First-principles data

Ga₃BN₄ in #8 / DFT-HSE06 / unit-cell volume: 158.2 Å³ / number of formula units Z: 2
MnCd₂Zn₅O₈ in #156 / SevenNet-0 (machine-learned potential) / unit-cell volume: 219.3 Å³ / number of formula units Z: 1
La₂GaIrO₆ in #14 / DFT-r2SCAN / unit-cell volume (20 atoms): 246.2 Å³
vacancy-ordered double perovskite Rb₂SnBr₆ / DFT-PBE / unit-cell volume (Z = 4): 1334 Å³
BiScS₂ in #15 / r2SCAN+rVV10 / unit-cell volume: 390.7 Å³ / number of formula units Z: 4
Na₃SeF in #221 / HSE06+D3 / unit-cell volume: 84.15 Å³ / number of atoms in the cell: 5
BaIn₂Te₄ in #66 / r2SCAN+rVV10 / unit-cell volume: 1057 Å³ / number of formula units Z: 4
HgZn₄SSe₄ in #22 / optPBE-vdW / unit-cell volume: 980.6 Å³ / number of formula units Z: 4
marcasite-type FeSe₂ in #58 / r2SCAN+SOC / unit-cell volume: 98.75 Å³ / number of atoms in the cell: 6
Sc₂Ni₂Ge₃ in #63 / DFT-r2SCAN / unit-cell volume: 439.9 Å³ / number of atoms in the cell: 28
cubic Ba₂BiTaO₆ in #225 / DFT-HSE06 / unit-cell volume: 634.3 Å³ / number of formula units Z: 4
RbScC2O6 in R-3 / SevenNet-0 (machine-learned potential) / unit-cell volume (hexagonal axes, 30 atoms): 426.1 Å³ / volume per atom: 14.20 Å³
Cs₂PtC₂ in #164 / DFT-PBEsol / unit-cell volume: 141.1 Å³ / number of formula units Z: 1
KCaCoH₆ in #216 / DFT-PBEsol / unit-cell volume (Z = 4): 382.5 Å³
Si₈C₅Ge₃ in #8 / PET-OMat-S (machine-learned potential) / unit-cell volume: 444.6 Å³ / number of atoms in the cell: 32 / volume per atom: 13.89 Å³
Ti₃S₂Se₄ in #156 / rVV10 / unit-cell volume: 194.0 Å³ / number of formula units Z: 1 / volume per atom: 21.55 Å³
Y3LuSi4 in Cm / r2SCAN+SOC / unit-cell volume: 340.0 Å³ / number of formula units Z: 2
ScGaTe3 in Cmc21 / r2SCAN+rVV10 / unit-cell volume (Z = 4): 622.6 Å³
WPt₅ in #189 / PET-OMAD-S (machine-learned potential) / unit-cell volume: 89.82 Å³ / number of atoms in the cell: 6 / volume per atom: 14.97 Å³
WN in #186 / SG4 / unit-cell volume (Z = 2): 46.25 Å³ / volume per atom: 11.56 Å³
Cr₃Ru₃P₂ in #6 / DFT-PBEsol / unit-cell volume (Z = 1): 99.25 Å³
BC₄N in #156 / r2SCANh / unit-cell volume (Z = 2): 68.64 Å³
KBaAs in #194 / DFT-HSE06 / unit-cell volume: 201.0 Å³ / number of atoms in the cell: 6
WReS₄ in #164 / vdW-DF-cx / unit-cell volume: 208.1 Å³ / number of formula units Z: 2
Hf₃Sc₃Ru₄Ir₂ in #123 / HSEsol / unit-cell volume: 194.7 Å³ / number of atoms in the cell: 12
tongbaite (Cr₃C₂) / DFT-r2SCAN / unit-cell volume: 178.2 Å³ / number of atoms in the cell: 20
Mg₃Ni₂Al in #227 / DFT-r2SCAN / unit-cell volume: 1493 Å³ / number of atoms in the cell: 96
NbP in P-6m2 / DFT (LDA) / unit-cell volume: 31.07 Å³ / number of atoms in the cell: 2
ZnO in #62 / MACE-MPA-0 (machine-learned potential) / unit-cell volume (Z = 8): 205.0 Å³
YScN₂ in #123 / SevenNet-l3i5 (machine-learned potential) / unit-cell volume (4 atoms): 53.30 Å³
BaAuAl₂Ge in #107 / DFT-PBE / unit-cell volume: 228.2 Å³ / number of formula units Z: 2
Nb₃Mo in #65 / DFT-r2SCAN / unit-cell volume: 138.8 Å³ / number of atoms in the cell: 8